Calculations on Cs$_2$KNpCl$_6$ [R$\bar{3}$m] with r2SCAN+rVV10 yield a unit cell volume (hexagonal axes, 30 atoms) of 1076 Å³ and a volume per atom of 35.85 Å³. Calculations on beta-KBH$_4$ with DFT (PBE) yield a unit-cell volume of 150.7 Å³ and a number of atoms in the cell of 12. Calculations on BaSnO$_2$S [P4/mmm] with DFT (PBEsol) yield a unit-cell volume of 89.21 Å³ and a number of formula units Z of 1. With DFT (PBEsol), we obtain for Cu$_3$Si$_4$ [I4/mmm] a unit cell volume (Z = 2) of 186.0 Å³. With DFT (PBEsol), we obtain for TiSe [Pm$\bar{3}$m] a unit cell volume of 31.43 Å³, a number of atoms in the cell of 2 and a volume per atom of 15.71 Å³. With SevenNet-l3i5 (machine-learned potential), we obtain for YScGaN$_3$ [Imm2] a volume of the unit cell of 146.3 Å³ and a number of atoms in the cell of 12. Calculations on Cs$_2$CoCl$_6$ [Fm$\bar{3}$m] with DFT (PBEsol) yield a unit cell volume of 1016 Å³, a number of atoms in the cell of 36 and a volume per atom of 28.23 Å³. Calculations on TiTaH$_3$ [Cmmm] with r2SCAN meta-GGA yield a volume of the conventional unit cell (20 atoms) of 169.8 Å³ and a volume per atom of 8.490 Å³. Calculations on Li4PdPtH4 [P4/mmm] with r2SCAN meta-GGA yield a volume of the conventional unit cell of 98.10 Å³ and a number of formula units Z of 1. With CHGNet 0.3.0+D3(BJ) (machine-learned potential), we obtain for SrTiN$_2$O$_8$ [C2/c] a unit cell volume of 552.7 Å³, a number of formula units Z of 4 and a volume per atom of 11.51 Å³. Calculations on MgCN$_2$ [P6$_3$/mmc] with r2SCAN meta-GGA yield a unit-cell volume of 86.84 Å³ and a number of formula units Z of 2. With DFT (PBEsol), we obtain for Fe$_3$Co$_4$Ni$_5$ [P2/m] a conventional cell volume (Z = 1) of 126.6 Å³. With r2SCAN meta-GGA, we obtain for V$_2$W$_2$Cr [C2/m] a volume of the conventional unit cell (20 atoms) of 278.2 Å³. Calculations on FePd$_4$Cu$_4$ [I4/mmm] with r2SCAN meta-GGA yield a cell volume of 237.6 Å³, a number of formula units Z of 2 and a volume per atom of 13.20 Å³. Calculations on In$_3$GaTa$_4$O$_{16}$ [C2] with r2SCAN meta-GGA yield a unit-cell volume (48 atoms) of 565.3 Å³ and a volume per atom of 11.78 Å³. Calculations on Ti3Sb [Pm-3n] with DFT (PBE) yield a unit-cell volume (Z = 2) of 142.4 Å³.